DFT results

When C on Sb's site in InAl4Sb5 (Imm2) (site 4d at 0 0.3 0.25, in the growth that favours it most) is calculated with r2SCAN+rVV10 with HSE06 band edges, the formation energy with Fermi level at valence band top (charge 0) is 2.21 eV and the formation energy with Fermi level at valence band top (charge -1) is 2.24 eV.
We ran r2SCAN on ScCdIn2 (P4/mmm) and found that its theoretical band gap is 0.0 eV.
When K3TeCl (P21/m) is calculated with r2SCAN+rVV10, the electrons per atom (filled shells, K 3p) is 6.0, the band centre from the valence band top (filled shells, K 3p) is -14.03 eV, the electrons per atom (filled shells, Te 5s) is 1.8, the band centre from the valence band top (filled shells, Te 5s) is -9.11 eV, the electrons per atom (filled shells, Te 5p) is 5.4 and the band centre from the valence band top (filled shells, Te 5p) is -0.70 eV.
We ran r2SCAN+rVV10 with HSE06 band edges on C on As's site in In2AlAs3 (I-4m2) (site 4f at 0 0.5 0.57) and found that its transition level above valence band (0/-1) is 0.03 eV and its transition level below conduction band (0/-1) is 1.09 eV.
When CrS2 (R3m) is calculated with r2SCAN+rVV10, the exfoliation energy is 22.1 meV/Å², the exfoliation energy is 62 meV/atom, the layer ionisation energy is 6.35 eV and the layer electron affinity is 5.55 eV.
When YBiO2Br2 (P4mm) is calculated with HSE06, the theoretical band gap is 3.4 eV.
We ran r2SCAN+rVV10 on amorphous germanium-antimony-tellurium (17 at.% Ge, 39 at.% Sb and 44 at.% Te) (remark: a learned potential made the glass; this method failed its lab check; its conductivities tend to be low) and found that its Allen-Feldman thermal conductivity (100 K) is 0.145 W/(m K), its Allen-Feldman thermal conductivity (150 K) is 0.150 W/(m K), its Allen-Feldman thermal conductivity (200 K) is 0.152 W/(m K), its Allen-Feldman thermal conductivity (250 K) is 0.153 W/(m K), its Allen-Feldman thermal conductivity (400 K) is 0.155 W/(m K) and its Allen-Feldman thermal conductivity (500 K) is 0.155 W/(m K).
When Fm-3m CaO(100) on Fm-3m NaH(100) is calculated with r2SCAN+rVV10 with HSE06 band edges, the valence offset (film less substrate) is -0.422 eV and the conduction offset (film less substrate) is -0.00604 eV.